Computed values

Rh dissolved in Ni at 700 K by r2SCAN → free energy of segregation to grain boundaries -0.234 eV, segregation energy at the deepest site -0.447 eV, volume added per dissolved atom 4.21 Å³